| compound | space group | functional | remark | result |
|---|---|---|---|---|
| Au₂K | Fd3̄m | r²SCAN | - | conventional cell volume 538.6 Å³; number of formula units Z 8 |
| ScSiSe₃ | R3̄ | r²SCAN+D3(BJ) | - | conventional cell volume (hexagonal axes, Z = 6) 725.4 Å³ |
| Pb₃Lu₅ | P6₃/mcm | r²SCAN+rVV10 | - | conventional cell volume 425.6 Å³; number of formula units Z 2 |
| AlY₄S₃ | I4/mmm | GGA-PBEsol | - | conventional cell volume (16 atoms) 348.4 Å³; volume per atom 21.77 Å³ |
| LiCrS2 | P-3m1 | SevenNet-0 (machine-learned potential) | not the ground state | conventional cell volume 64.04 Å³; number of atoms in the cell 4 |
| Ag₂AcBS₄ | I222 | vdW-DF2 | - | conventional cell volume 353.8 Å³; number of formula units Z 2 |
| BaSnZr2O6 | P4/mmm | GGA-PBEsol | - | conventional cell volume (10 atoms) 144.1 Å³ |
| AlAcO₃ | Pm3̄m | r²SCAN | - | conventional cell volume (Z = 1) 57.65 Å³ |
| Cd2Mg4S3Se3 | P3m1 | PET-MAD-S 1.6+D3(BJ) (machine-learned potential) | - | conventional cell volume (Z = 1) 298.4 Å³ |
| Sr₄Sb₂O | I4mm | r²SCAN | - | conventional cell volume 429.7 Å³; number of formula units Z 2 |
| Si | Ia-3 | PW91 | - | conventional cell volume (16 atoms) 296.2 Å³; volume per atom 18.51 Å³ |
| Cu₇Nb | Fm3̄m | r²SCAN+rVV10 | - | conventional cell volume 399.3 Å³; number of formula units Z 4 |
| D022 Pd₃Ta | I4/mmm | r²SCAN+rVV10 | - | conventional cell volume (Z = 2) 120.2 Å³ |
| AgSnGaF6 | P3 | r²SCAN | - | conventional cell volume (9 atoms) 123.3 Å³; volume per atom 13.70 Å³ |
| Ru2PdNiGe4 | Pm | HSE | - | conventional cell volume (Z = 1) 116.8 Å³; volume per atom 14.61 Å³ |
| Ti₂TaC₂Si | P6̄m2 | PET-OMat-S (machine-learned potential) | - | conventional cell volume 148.7 Å³; number of formula units Z 2 |